Simulation summary

crystal	symmetry	functional	remark	bulk-to-shear modulus ratio	longitudinal sound velocity v$_{L}$ [km/s]	shear wave velocity [km/s]	Debye velocity [km/s]	Debye temperature θ$_{D}$ [K]	κ$_{L}$,min [W/(m K)]
La$_{2}$ZnGa$_{2}$	C2/m, monoclinic	r²SCAN	metallic, and in good metals electrons carry most of the heat	1.89	3.85	2.14	2.39	244	0.53